{"compound": "trigonal CdPtCl6", "space_group": "P-31c", "method": "r²SCAN+rVV10", "distance to the next valence band [eV]": 0.00}
{"compound": "C8H13NO5S", "space_group": "Cmc21", "method": "r²SCAN+rVV10", "distance to the next valence band [eV]": 0.26}
{"compound": "RbMgInF6", "space_group": "Imma", "method": "r2SCAN", "distance to the next valence band [eV]": 0.00}
{"compound": "Fr2Se2", "space_group": "Immm", "method": "r²SCAN+rVV10", "distance to the next valence band [eV]": 0.35}
{"compound": "monoclinic Pr4B4O11F2", "space_group": "C2/c", "method": "r2SCAN", "distance to the next valence band [eV]": 0.00}
{"compound": "triclinic C24H32Br2N4O6", "space_group": "P-1", "method": "r²SCAN+rVV10", "distance to the next valence band [eV]": 0.00}
{"compound": "rhombohedral K4CdAsP", "space_group": "R3m", "method": "r²SCAN+rVV10", "distance to the next valence band [eV]": 0.00}
{"compound": "tetragonal Na2HI", "space_group": "P4/nmm", "method": "r2SCAN", "distance to the next valence band [eV]": 0.05}
{"compound": "Ba2LaBiO6", "space_group": "R-3", "method": "r2SCAN", "distance to the next valence band [eV]": 0.00}
{"compound": "rhombohedral PrSI", "space_group": "R-3m", "method": "r²SCAN+rVV10", "distance to the next valence band [eV]": 0.51}
{"compound": "orthorhombic MgSnN2", "space_group": "Pna21", "method": "r2SCAN", "distance to the next valence band [eV]": 0.02}
{"compound": "orthorhombic Pb3(B3O7)(NO3)", "space_group": "Pnma", "method": "r2SCAN", "distance to the next valence band [eV]": 0.00}
{"compound": "rhombohedral Sc3O3(AsO4)", "space_group": "R3m", "method": "r2SCAN", "distance to the next valence band [eV]": 0.00}
{"compound": "monoclinic Cs3KAg2As2", "space_group": "Pm", "method": "r²SCAN+rVV10", "distance to the next valence band [eV]": 0.35}
{"compound": "cubic Rb6BaI8", "space_group": "Fm-3m", "method": "r²SCAN+rVV10", "distance to the next valence band [eV]": 0.00}
{"compound": "rhombohedral GeAs2Se4", "space_group": "R-3m", "method": "r²SCAN+rVV10", "distance to the next valence band [eV]": 0.27}